Calculated properties

We ran r2SCAN meta-GGA on ScNiCu2 (I-4m2) and found that its interband ε2 at 3 eV is 17 and its interband ε2 at 5 eV is 7.8.